Formula; Space group; Case; expt.; Functional; Remark; Result
C30H18N4; P-1; -; -; r2SCAN+rVV10 shifted to the HSE06 gap; -; "refractive index at long wavelengths 2.28; electronic permittivity 5.18; birefringence at long wavelengths 1.179; birefringence at 589 nm 1.200; onset of direct absorption at 1 per μm 1.16 eV"
CaLaGa3S7; P2_1; -; -; DFT (r2SCAN); -; "bulk over shear modulus 2.33; longitudinal sound speed 4.84 km/s; transverse sound speed 2.53 km/s; mean sound speed 2.83 km/s; Debye temperature 292 K; minimum lattice thermal conductivity 0.66 W/(m K)"
cubic AuZn(110)/zircon-type HfSiO4(101) interface; -; -; -; r2SCAN+rVV10 with HSE06 band edges; this method failed a lab check: a barrier's change between two metals on one substrate; "electron barrier 3.51 eV; hole barrier 3.78 eV"
SrCa7Mn7TiO24; R3m; -; -; hybrid DFT (HSE06); -; computed band gap 1.98 eV
MnZr4Te8; C2/m; -; -; r2SCAN+rVV10; metallic, and in good metals electrons carry most of the heat; "bulk over shear modulus 1.41; longitudinal sound speed 3.57 km/s; transverse sound speed 2.15 km/s; mean sound speed 2.38 km/s; Debye temperature 232 K; minimum lattice thermal conductivity 0.47 W/(m K)"
La4FeSn; Immm; 119Sn nuclear gamma resonance (NGR) spectrum; -; DFT (r2SCAN); -; "isomer shift against CaSnO3 or SnO2 (Sn) 1.81 mm/s; quadrupole splitting (Sn) 0.45 mm/s; field gradient Vzz (Sn) -5.12 ×10²¹ V/m²; field gradient's asymmetry (Sn) 0.55"
Fe5WSi4; P4/mmm; -; -; HSE12s; -; computed band gap 0.00 eV
ferroelectric orthorhombic HfO2; -; under biaxial strain of +2% in the (100) plane, other dimensions fixed; unstrained HfO2 (phase not stated): refractive index 1.95 (infrared); HSE06+BSE; -; "binding energy of the lowest direct exciton 0.693 eV; energy of the lowest bright exciton 5.555 eV; refractive index at 589 nm with excitons 2.248"
SrAg2NiF6; P2_1/c; -; -; r2SCAN+U and HSE06; -; highest polar longitudinal frequency 467 cm-1
Ag7Ga2; P-3m1; +2% [0001] uniaxial strain; -; DFT (PBEsol); -; volume 16.6 Å³ per atom
Ba3Ti2MoO9; C2/m; -; -; r2SCAN+U; -; "rms displacement along one axis at 298 K (Ba) 0.071 Å; rms displacement along one axis at 298 K (Ti) 0.070 Å; rms displacement along one axis at 298 K (Mo) 0.052 Å; rms displacement along one axis at 298 K (O) 0.077 Å"
In4Ga5Sn; P4/nmm; -; -; DFT (r2SCAN); -; states at Fermi level with spin-orbit coupling 0.42 per eV per atom
Cu5Au6Ga; P2/m; -; -; DFT (r2SCAN); -; "states at the Fermi level per eV per atom of its element (Cu 3d) 0.10; states at the Fermi level per eV per atom of its element (Au 5d) 0.088; states at the Fermi level per eV per atom of its element (Ga 4s) 0.12; states at the Fermi level per eV per atom of its element (Ga 4p) 0.42"
Li2HgSiS3Te; Cm; -; -; DFT (PBEsol); -; "hole mass (harmonic mean over directions) 0.878 m_e; shear modulus (Hill average) 16.38 GPa; Young's modulus (Hill average) 43.09 GPa; Poisson's ratio (Hill average) 0.315; longitudinal speed of sound in a polycrystal 3.736 km/s"
1L-α-In2Se3 (tetrahedral In down) contacted by 1T-TaSe2; -; -; -; r2SCAN+rVV10; -; "unrelaxed work of separation 0.246 J/m²; spacing 3.41 Å; work function of the contact 4.83 eV; change of vacuum level on adding the sheet 1.29 eV"
Sr2Mn3Sb2O2; I4/mmm; -; -; DFT (r2SCAN); -; energy of formation -1.50 eV per atom
La4Sn2Bi; I-42d; -; -; DFT (r2SCAN); metallic, and in good metals electrons carry most of the heat; "bulk over shear modulus 1.92; longitudinal sound speed 3.49 km/s; transverse sound speed 1.94 km/s; mean sound speed 2.16 km/s; Debye temperature 198 K; minimum lattice thermal conductivity 0.39 W/(m K)"
Sr2NiNbO6; I4/m; -; -; r2SCAN+U; -; density 5.82 g/cm³
non-crystalline Te-Ge-Se-P (30 at.% Ge, 17 at.% Se and 10 at.% P, balance Te); -; -; -; DFT (r2SCAN); a learned potential made the glass; static dielectric constant 19.5
RbClF2; P6_3/mmc; -; -; hybrid DFT (HSE06); -; computed band gap 5.31 eV
PdTiO4; P2_1/c; treated as non-magnetic; -; DFT (r2SCAN); -; volume 10.4 Å³ per atom
Nb4GeB2As; P-6m2; -; -; DFT (r2SCAN); -; "states at the Fermi level per eV per atom of its element (Nb 4d) 0.59; states at the Fermi level per eV per atom of its element (Ge 4s) 0.015; states at the Fermi level per eV per atom of its element (Ge 4p) 0.34; states at the Fermi level per eV per atom of its element (B 2p) 0.078; states at the Fermi level per eV per atom of its element (As 4s) 0.009; states at the Fermi level per eV per atom of its element (As 4p) 0.091"
MgCd3S4; P3m1; point defect In_Mg, 1 out of 4; -; SevenNet-0 (machine-learned potential); -; substitution energy 1.50 eV
ZnO; P6_3mc; point defect In_Zn, 2b site (1/3, 2/3, 0.17), under the growth conditions most favorable for the defect; -; r2SCAN with HSE06 band edges; further charges may be stable; formation energy with Fermi level at valence band top (charge +1) -1.85 eV